DFT results

| formula | space group | functional | remark | result |
|---|---|---|---|---|
| SnPbSi3Ge5 | P1, No. 1 | DFT (PBEsol) | - | volume of the unit cell (Z = 1) 242.2 Å³ |
| As4Te3S3 | Cm, No. 8 | HSE06+D3 | - | unit cell volume 508.2 Å³; number of formula units Z 2 |
| stannite Cu2CdGeSe4 | - | DFT (r2SCAN) | - | volume of the unit cell 369.9 Å³; number of atoms in the cell 16 |
| VB | P2_1/m, No. 11 | DFT (PBEsol) | - | conventional cell volume (4 atoms) 35.67 Å³ |
| HgTe | I-4m2, No. 119 | DFT (PBEsol) | - | unit-cell volume (Z = 2) 106.7 Å³ |
| LiPaN2 | I4_1/amd, No. 141 | DFT (r2SCAN) | - | cell volume (Z = 4) 222.7 Å³ |
| Ba8Sb3AsI4 | R-3m | r2SCAN+rVV10 | - | conventional cell volume (hexagonal axes, Z = 3) 2124 Å³ |
| Mg2Pt5P2 | P4/mmm, No. 123 | DFT (r2SCAN) | - | unit-cell volume 138.6 Å³; number of atoms in the cell 9 |
| CeAl2 | Fd-3m, No. 227 | DFT (r2SCAN) | - | cell volume 504.2 Å³; number of atoms in the cell 24 |
| CaPbLaOF5 | P3m1, No. 156 | PBE0 | - | unit cell volume (Z = 1) 141.3 Å³ |
| CoIn2TiO6 | R3, No. 146 | CHGNet 0.3.0 (machine-learned potential) | - | unit cell volume (hexagonal axes, Z = 3) 356.8 Å³; volume per atom 11.89 Å³ |
| LaYSeS | R3m, No. 160 | HSE12s | - | volume of the conventional unit cell (hexagonal axes, Z = 3) 292.8 Å³ |
| Ca2AuIn | P4/mmm, No. 123 | DFT-LDA | - | unit cell volume (4 atoms) 95.79 Å³ |
| BaAg2TiS4 | I222 | DFT (r2SCAN) | - | volume of the conventional unit cell (Z = 2) 386.4 Å³ |
| Ba4Cu8Te5Se3 | Pm | DFT (PBEsol) | - | unit cell volume (20 atoms) 465.6 Å³ |
| B2NSb | Amm2, No. 38 | PBE+D3(BJ) | - | volume of the unit cell 107.2 Å³; number of atoms in the cell 8; volume per atom 13.40 Å³ |
| Mg2SnHg2S5 | R3m, No. 160 | PET-OMAD-S (machine-learned potential) | - | volume of the unit cell (hexagonal axes) 593.5 Å³; number of formula units Z 3; volume per atom 19.78 Å³ |
| Ir | I4/mmm, No. 139 | GFN1-xTB (tight binding) | - | unit cell volume 31.08 Å³; number of atoms in the cell 2 |
| Co6NbTe3 | P2_1/m, No. 11 | DFT (r2SCAN) | - | cell volume V (20 atoms) 366.0 Å³ |
| Ir2Rh4Al3Cd3 | Pmmm, No. 47 | DFT (PBEsol) | - | volume of the unit cell 175.3 Å³; number of atoms in the cell 12 |
| Hf2NbAg | P4/mmm, No. 123 | r2SCAN+rVV10 | - | cell volume V 78.25 Å³; number of formula units Z 1 |
| Ni6CuAgIn4 | I4/mmm | vdW-DF2 | - | volume of the conventional unit cell (24 atoms) 393.3 Å³ |
| Au2PdSn | Pmmn, No. 59 | DFT (r2SCAN) | - | cell volume 142.4 Å³; number of atoms in the cell 8 |
| SnGeSeTe | R3m, No. 160 | MACE-MPA-0 (machine-learned potential) | - | unit cell volume (hexagonal axes) 343.5 Å³; number of formula units Z 3 |
| NaLaVO4 | P4/nmm, No. 129 | DFT (PBEsol) | not the ground state | unit cell volume 176.0 Å³; number of atoms in the cell 14 |
| NaBe2Ge3P7 | Pmmn, No. 59 | DFT (r2SCAN) | - | cell volume (Z = 2) 501.0 Å³ |
| Mg2Cd | Cmcm, No. 63 | DFT (r2SCAN) | - | unit cell volume 256.0 Å³; number of atoms in the cell 12; volume per atom 21.33 Å³ |
| Pa2CrCo3P4 | P-4m2, No. 115 | DFT (r2SCAN) | - | volume of the unit cell (10 atoms) 139.6 Å³ |
| B2 NiAl | - | EAM (force field) | - | unit cell volume 22.71 Å³; number of atoms in the cell 2 |
| LiAlSe2 | I-42d | PET-MAD-S 1.6+D3(BJ) (machine-learned potential) | - | unit-cell volume 363.4 Å³; number of formula units Z 4; volume per atom 22.71 Å³ |
| InCrO3 | Pnma | DFT (r2SCAN) | - | cell volume (Z = 4) 209.6 Å³ |
| beta-NbH | - | DFT (PBEsol) | - | volume of the conventional unit cell (Z = 4) 80.93 Å³ |